- yttrium aluminum garnet (Y3Al5O12): DFT (r2SCAN) heat capacity per unit mass at 300 K 0.593 J/g·K
- 1T-titanium(IV) sulfide: r2SCAN+rVV10 heat capacity per unit mass at 300 K 0.608 J/g·K
- hexagonal Ba1 Ga4 O7 in P6_3/m: DFT (r2SCAN) heat capacity per unit mass at 300 K 0.438 J/g·K
- In3AlSb4 in P-43m: r2SCAN+rVV10 heat capacity per unit mass at 300 K 0.223 J/g·K
- diamond-cubic germanium in Fd-3m: DFT (r2SCAN) heat capacity per unit mass at 300 K 0.319 J/g·K
- triclinic Ga3 In1 O6 in P-1: DFT (r2SCAN) heat capacity per unit mass at 300 K 0.448 J/g·K
- SrZrO3 in Pnma: DFT (r2SCAN) heat capacity per unit mass at 300 K 0.458 J/g·K
- trigonal barium nickel niobate (Ba3NiNb2O9) in P-3m1: r2SCAN+U heat capacity per unit mass at 300 K 0.388 J/g·K